Simulation summary

Crystal	Symmetry	Theory	Bulk modulus [GPa]
Zn3Ga3Al2	P-1	DFT-r2SCAN	62